Within r2SCAN + SOC, Rb2OsO2Cl4 in I4/mmm is found to have a valence-band spin splitting of 0.00 meV, a valence-band spin-splitting coefficient α of 0.00 eV Å, a conduction-band spin splitting Δ_c of 0.00 meV and a spin-splitting parameter α of the conduction band of 0.00 eV Å. Within r2SCAN, Sr2TaPt7P3 in I-4m2 is found to have a mean interband ε″ (800–2500 nm) of 25. Within r2SCAN, LaYAg2Sn2 in P3m1 is found to have an optical reflectivity R at 450 nm of 49 %, an optical reflectivity R at 550 nm of 53 %, an optical reflectivity R at 633 nm of 56 % and an optical reflectivity R at 650 nm of 57 %. SrAuTeO6 in C2 was studied in r2SCAN, where its electron mass 3° off the a-axis equals 6.5 m₀ and its electron effective mass along [010] equals 9.7 m₀. A vacant nitrogen site (Va_N) in La3ONS2 in C2/m was studied in r2SCAN with HSE06 band edges (remark: further charges may be stable), where its number of unpaired spins in charge state +3 equals 0.00, its number of unpaired spins in charge state +2 equals 1 and its number of unpaired spins in charge state +1 equals 0.00. Within r2SCAN + SOC, holes in GaMoO4F in P4/nmm is found to have a peak relaxation-time-normalized power factor at 300 K with S at least 100 μV K⁻¹ in absolute value of 6.9 ×10¹⁰ W/(m K² s). Within r2SCAN+rVV10, KLi2AgI4 in I-42m is found to have a n(K 3p) per atom summed over filled states of 6.0, a band center ε_3p − E_VBM of occupied K states of -12.99 eV, a n(Ag 4d) per atom summed over filled states of 10, a band center ε_4d − E_VBM of occupied Ag states of -2.31 eV, a n(I 5p) per atom summed over filled states of 5.6 and a band center ε_5p − E_VBM of occupied I states of -1.57 eV. Within CHGNet 0.3.0 (machine-learned potential), MnCuF6 in R-3 (remark: not the ground state) is found to have a C44 of 38.58 GPa, a Hill-averaged Poisson ratio of 0.204, a longitudinal wave velocity of the polycrystalline aggregate of 4.200 km s⁻¹, an aggregate shear-wave velocity V_S of 2.562 km s⁻¹ and a Θ_D (elastic) of 364.2 K. A neutral vacant oxygen site (Va_O) (site 2 of 5) in ZnO in P3m1 (O-rich limit, 30-atom supercell) was studied in r2SCAN+D3(BJ), where its E_form equals 4.17 eV. ScCo5P2 in Immm was studied in r2SCAN, where its average Bader charge of Sc equals 1.64 e, its average Bader charge of Co equals -0.04 e and its average Bader charge of P equals -0.73 e. Within r2SCAN+rVV10, B3AsO6 in C2 is found to have a ρ_calc of 3.25 g cm⁻³, a formation energy with respect to competing phases of 11 meV/atom and a crystal binding energy relative to isolated atoms of 6.16 eV atom⁻¹. Ca2AlRhO5 in Cmc21 was studied in HSE06, where its calculated lowest direct bandgap equals 3.52 eV and its calculated energy gap including spin-orbit interaction equals 3.44 eV. Within r2SCAN, Y4PdSi3 in Pmm2 is found to have an electric field gradient V_zz at Pd of 11.5 ×10²¹ V/m², a Pd-site field-gradient asymmetry parameter of 0.66, an absolute value of eQV_zz/h at the palladium nucleus of 183 MHz and a highest nuclear quadrupole resonance frequency of palladium of 51.2 MHz. ScCrAsO6 in P42nm was studied in HSE06, where its calculated lowest direct bandgap equals 1.64 eV. Within r2SCAN, TiPd2In in Fm-3m is found to have an E_f of -0.63 eV atom⁻¹. Within r2SCAN, YMnCuGe2 in I-4m2 is found to have a ratio of absorption cross-section to particle volume for a small sphere suspended in water at wavelengths of 400 to 700 nm of 15 μm²/μm³ and a ratio of absorption cross-section to particle volume for a small sphere suspended in water at wavelengths of 700 to 1350 nm of 5.8 μm²/μm³. Within r2SCAN+rVV10, Cs2Zn5(HPO4)6·4H2O in P-1 is found to have an electron mass 11° off the [101] direction of 0.49 m₀, an electron mass 20° off the a-axis of 0.52 m₀ and a conduction-band effective mass 12° off the ac-plane normal of 0.54 m₀. Within r2SCAN with HSE06 band edges, Al on V's site in AlV3O9 in C2/c (site 4e at 0 0.49 0.25) (remark: further charges may be stable) is found to have an ε(+1/-1) − E_v of 1.32 eV, an E_c − ε(+1/-1) of 2.58 eV, an ε(-1/-2) − E_v of 2.70 eV and an E_c − ε(-1/-2) of 1.20 eV. Rb3VSe4 in I-43m was studied in PBEsol (remark: doubtful), where its orientationally averaged electronic relative permittivity ε_r,∞ equals 4.724 and its direction-averaged n(0) equals 2.173. La2Pt2O3N in Fmmm was studied in MACE-MPA-0 (machine-learned potential) (remark: doubtful: it relaxed to a cell whose proportions differ from the given one's by over 8%), where its softest optical mode frequency at q = 0 (negative if unstable) equals -273.2 cm^-1. Within r2SCAN+rVV10, Cs2LiScSb2 in Ibam is found to have an atomic volume of 36.5 Å³ per atom. Within r2SCAN, TiGaAl in I41/amd is found to have an average Bader charge of Ti of 1.02 e, an average Bader charge of Ga of -0.79 e and an average Bader charge of Al of -0.22 e. Sc3CoCu2 in Cmmm was studied in MACE-MPA-0 (machine-learned potential), where its K_0 equals 92 GPa. An iron-on-silicon substitution (Fe_Si) in sillimanite (Al2SiO5) (on 1 of 4 sublattice sites) was studied in LDA, where its total magnetization of the cell equals 4 μ_B and its largest atomic spin magnetic moment equals 2.931 μ_B.